Calculations on GeOsS [Pmn2_1, no. 31] with DFT (r2SCAN) yield a unit cell volume (Z = 2) of 96.36 Å³.

With SevenNet-l3i5 (machine-learned potential), we obtain for Ga7P2As5 [R3m, no. 160] a unit cell volume (hexagonal axes, Z = 3) of 958.5 Å³.

With DFT (r2SCAN), we obtain for YHf2Rh3 [P4/mmm] a unit cell volume of 109.7 Å³, a number of atoms in the cell of 6 and a volume per atom of 18.29 Å³.

With DFT (r2SCAN), we obtain for CaTa2O6 [Pmc21] a unit cell volume (18 atoms) of 232.4 Å³.

Calculations on Co2TaN3 [Cmc2_1, no. 36] with DFT (r2SCAN) yield a unit cell volume (Z = 4) of 287.0 Å³.

Calculations on Be2CoO3 [Cmc2_1, no. 36] with r²SCAN+U yield a unit cell volume (Z = 4) of 197.5 Å³.

With PBE+D3, we obtain for KZn4(BO3)3 [P2/c, no. 13] a unit cell volume of 435.2 Å³ and a number of formula units Z of 2.

With DFT-LDA, we obtain for RhAl5 [P4/mmm, no. 123] a unit cell volume of 90.35 Å³ and a number of formula units Z of 1.

Calculations on hafnium diarsenide [Pnma, no. 62] with r²SCAN+rVV10 yield a unit cell volume (Z = 4) of 223.3 Å³ and a volume per atom of 18.61 Å³.

With DFT (r2SCAN), we obtain for AuCdSi3As5 [P1] a unit cell volume (Z = 1) of 227.8 Å³.

With MACE-MPA-0 (machine-learned potential), we obtain for Zr4CN3 [Pm, no. 6] a unit cell volume of 112.2 Å³ and a number of atoms in the cell of 8.

With r²SCAN+rVV10, we obtain for Pt4AlSn3Te4 [P1, no. 1] a unit cell volume of 270.4 Å³ and a number of atoms in the cell of 12.